At the r2SCAN level, InAuSb<sub>2</sub> in P-4m2, no. 115 shows a conventional cell volume of 253.7 Å³ and a number of formula units Z of 2.
According to r2SCAN+rVV10, Cs<sub>3</sub>Ba<sub>2</sub>PaTe<sub>6</sub> in C2/m, no. 12 has a conventional cell volume of 1080 Å³, a number of formula units Z of 2 and a volume per atom of 45.00 Å³.
According to LDA, In<sub>2</sub>GaAlP<sub>4</sub> in P-4m2, no. 115 has a conventional cell volume of 177.7 Å³ and a number of formula units Z of 1.
According to r2SCAN, Ag<sub>4</sub>ZnIn<sub>2</sub> in C2/m, no. 12 has a conventional cell volume (Z = 2) of 269.6 Å³.
At the r2SCAN level, SrCa<sub>2</sub>BN<sub>3</sub> in P4/mmm, no. 123 shows a conventional cell volume of 110.7 Å³, a number of atoms in the cell of 7 and a volume per atom of 15.81 Å³.
At the PBEsol level, CaY<sub>2</sub>Zn<sub>2</sub> in P4/mbm, no. 127 shows a conventional cell volume of 249.6 Å³ and a number of formula units Z of 2.
According to r2SCAN, BaSrPt<sub>2</sub>Sn<sub>4</sub> in Amm2, no. 38 has a conventional cell volume of 424.2 Å³ and a number of atoms in the cell of 16.
At the r2SCAN+rVV10 level, K<sub>2</sub>AgPuCl<sub>8</sub> in P2/m, no. 10 shows a conventional cell volume (Z = 1) of 359.5 Å³.
According to HSE06, MnCr<sub>2</sub>CuN in P4/mmm, no. 123 has a conventional cell volume of 66.51 Å³, a number of atoms in the cell of 5 and a volume per atom of 13.30 Å³.
According to optB86b-vdW, KAuO<sub>2</sub> in C2/m, no. 12 has a conventional cell volume (8 atoms) of 133.0 Å³.
According to HSE06, Hg<sub>2</sub>Zn<sub>3</sub>S<sub>2</sub>Te<sub>3</sub> in R3m, no. 160 has a conventional cell volume (hexagonal axes) of 829.5 Å³ and a number of formula units Z of 3.
According to r2SCAN+D3(BJ), CaMgBiBr in R-3m, no. 166 has a conventional cell volume (hexagonal axes) of 725.3 Å³, a number of atoms in the cell of 24 and a volume per atom of 30.22 Å³.